Calculated properties

DFT (r2SCAN) predicts that BaC2 in C2/c (on the lattice of SrC2) has a mean nearest-neighbour distance of 1.767 Å and an average distance from the Ba site to its 10 nearest neighbors of 2.957 Å.
hybrid DFT (HSE06) gives Na2ScO6Br in R-3, #148 (keeping the Na2ScO6I lattice) a mean nearest-neighbour distance of 1.953 Å and an average distance from the Br site to its 6 nearest neighbors of 1.782 Å.